First-principles data

Within PBEsol, cubic Y3Sn in #221 is found to have a magnetization M of 0.00 μB per atom.